Computed values

r2SCAN gives Sc2PdAl8 (space group #123) a modulus of elasticity in shear of 70.3 GPa, an E-modulus of 171 GPa, a Poisson ratio of 0.21, a ρ of 3.63 g/cm3, a bulk modulus (K) of 99.6 GPa and an elastic anisotropy (universal index) of 0.12.
r2SCAN predicts that ilmenite cadmium titanium oxide has a modulus of elasticity in shear of 57 GPa and an E-modulus of 153 GPa. In experiments on CdTiO3 (perovskite, Pnma), the shear modulus is 98 GPa (isotropic aggregate).
r2SCAN predicts that BaLa2Ti3O10 (space group #63) has a modulus of elasticity in shear of 69.7 GPa, an E-modulus of 179 GPa, a Poisson ratio of 0.28, a ρ of 5.60 g/cm3, a bulk modulus (K) of 132 GPa and an elastic anisotropy (universal index) of 0.79.
r2SCAN+D4 gives Sb4Te3 (space group R-3m) a modulus of elasticity in shear of 21 GPa and an E-modulus of 51 GPa.
r2SCAN gives Fe4NiPd3 (space group #139) a modulus of elasticity in shear of 74 GPa and an E-modulus of 196 GPa.
r2SCAN predicts that Ba3ZnRu2O9 (space group #164) has a modulus of elasticity in shear of 73.0 GPa, an E-modulus of 189 GPa, a Poisson ratio of 0.29, a ρ of 6.97 g/cm3, a bulk modulus (K) of 150 GPa and an elastic anisotropy (universal index) of 0.48.
r2SCAN gives Na3Ag3W2O6F6 (space group #148) a modulus of elasticity in shear of 14.8 GPa, an E-modulus of 41.0 GPa, a Poisson ratio of 0.38, a ρ of 5.97 g/cm3, a bulk modulus (K) of 57.1 GPa and an elastic anisotropy (universal index) of 0.95.
r2SCAN gives CaHf15O31 (space group #1) a modulus of elasticity in shear of 92 GPa and an E-modulus of 239 GPa.
r2SCAN gives Ag6InSb (space group #25) a modulus of elasticity in shear of 25.4 GPa, an E-modulus of 69.4 GPa, a Poisson ratio of 0.37, a ρ of 9.71 g/cm3, a bulk modulus (K) of 88.1 GPa and an elastic anisotropy (universal index) of 0.22.
r2SCAN predicts that K6Na14MgTl18 (space group #200) has a modulus of elasticity in shear of 14.3 GPa, an E-modulus of 34.2 GPa, a Poisson ratio of 0.20, a ρ of 5.93 g/cm3, a bulk modulus (K) of 19.0 GPa and an elastic anisotropy (universal index) of 0.01.
r2SCAN+rVV10 predicts that C10H12I4N2Pb (space group #14) has a modulus of elasticity in shear of 5.5 GPa, an E-modulus of 14.7 GPa, a Poisson ratio of 0.34, a ρ of 3.37 g/cm3, a bulk modulus (K) of 15.3 GPa and an elastic anisotropy (universal index) of 0.57.
r2SCAN gives CdGa2SnP4 (space group #111) a modulus of elasticity in shear of 42 GPa and an E-modulus of 106 GPa.